First-principles data

ZrNF (P21/c)
functional: r²SCAN+rVV10
maximum acousto-optic figure of merit M_2 for longitudinal waves: 2.52 10⁻¹⁵ s³/kg
largest Brillouin scattering figure of merit n⁷p²/ρv: 291 10⁻⁹ m² s/kg
pressure coefficient of the mean refractive index: 0.82 10⁻³ per GPa
max. stress optical coefficient (SOC): 13.33 per TPa

Cu2ZnSiSe4 (Pmn21)
functional: r²SCAN+rVV10
maximum acousto-optic figure of merit M_2 for longitudinal waves: 15.03 10⁻¹⁵ s³/kg
largest Brillouin scattering figure of merit n⁷p²/ρv: 136.1 10⁻⁹ m² s/kg
pressure coefficient of the mean refractive index: -4.00 10⁻³ per GPa
max. stress optical coefficient (SOC): 28.2 per TPa

BaHCl (No. 129)
functional: r²SCAN+rVV10
maximum acousto-optic figure of merit M_2 for longitudinal waves: 7.57 10⁻¹⁵ s³/kg
largest Brillouin scattering figure of merit n⁷p²/ρv: 167 10⁻⁹ m² s/kg
pressure coefficient of the mean refractive index: 13.88 10⁻³ per GPa
max. stress optical coefficient (SOC): 5.21 per TPa